{"compound": "SrY₂F₈", "space_group": "C2/m, no. 12", "system": "-1% axial strain in the [001] direction", "method": "r2SCAN meta-GGA", "maximum first-shell bond length around strontium [Å]": 2.835, "average Poisson strain [%]": 0.212}